DFT results

Crystal, Space group, System, Functional, Result
orthorhombic MoCoP(100), #62, "outermost layer Mo, subsurface Co", r2SCAN, mean of the two principal surface stresses (tension positive) 1.0 N/m
triclinic C10H11NO4, #2, -, r2SCAN+rVV10, shear modulus μ 7.4 GPa; E-modulus 19.3 GPa; Poisson's ratio ν 0.30; mass density 1.52 g/cm^3; bulk modulus under hydrostatic loading 12.9 GPa; universal anisotropy factor AU 7.3
NaZnPO4, P21/c, -, r2SCAN, mh* along b 3.4 m_e; hole effective mass at 20° from [101] 7.2 m_e; hole effective mass at 15° from [10−1] 11 m_e
trigonal Be3Hg2ZnS6, #156, -, PET-OMAD-S (machine-learned potential), C44 32.22 GPa; ν_VRH 0.293; polycrystalline longitudinal sound velocity 4.816 km/s; isotropic aggregate VS 2.605 km/s; Debye characteristic temperature from elastic data 328.4 K